Within Stillinger-Weber (force field), ZnCd2HgS3Se in Pm is found to have a cell volume of 194.6 Å³ and a number of atoms in the cell of 8. In4TeSeS2 in P3m1 was studied in PBE+D3(BJ), where its cell volume equals 232.6 Å³, its number of formula units Z equals 1 and its volume per atom equals 29.07 Å³. Within PBE, trigonal La<sub>3</sub>Ir<sub>5</sub>Si in P-3m1, #164 is found to have a cell volume of 342.2 Å³ and a number of atoms in the cell of 18. rock salt GaTe was studied in rMS-RPBEl, where its cell volume equals 200.8 Å³, its number of formula units Z equals 4 and its volume per atom equals 25.10 Å³. orthorhombic Li<sub>2</sub>MgGeS<sub>4</sub> in Pmn2<sub>1</sub>, #31 was studied in r2SCAN, where its cell volume equals 332.6 Å³ and its number of atoms in the cell equals 16. orthorhombic SnNb<sub>2</sub>O<sub>4</sub> in Pmma, #51 was studied in r2SCAN, where its cell volume (14 atoms) equals 197.3 Å³. Within PBEsol, monoclinic In<sub>7</sub>AlAs<sub>2</sub>Sb<sub>6</sub> in Pm, #6 is found to have a cell volume (16 atoms) of 515.9 Å³. Within r2SCAN, hexagonal FrScS<sub>2</sub> in P6<sub>3</sub>/mmc, #194 is found to have a cell volume of 213.8 Å³ and a number of atoms in the cell of 8. Within r2SCAN, cubic perovskite SrZrO<sub>3</sub> is found to have a cell volume (Z = 1) of 71.35 Å³ and a volume per atom of 14.27 Å³. tetragonal Ca<sub>2</sub>Lu<sub>2</sub>O<sub>5</sub> in P4/mmm, #123 was studied in MACE-MPA-0 (machine-learned potential), where its cell volume equals 138.5 Å³ and its number of formula units Z equals 1. Na2CdCl4 in Cmmm was studied in vdW-DF-C09, where its cell volume equals 342.3 Å³, its number of formula units Z equals 2 and its volume per atom equals 24.45 Å³. Within PBEsol, orthorhombic RbPSe<sub>6</sub> in Pca2<sub>1</sub>, #29 is found to have a cell volume (32 atoms) of 901.1 Å³ and a volume per atom of 28.16 Å³.